First-principles data

- TaZrS$_{3}$Te (P3m1, trigonal): rVV10 lowest optical phonon at the zone centre (negative if imaginary) 23.56 cm⁻¹
- LaMg$_{4}$Ge$_{2}$ (P4$_{2}$/mnm, tetragonal): r²SCAN interband ε2 (3 eV) 15, interband ε2 (5 eV) 6.2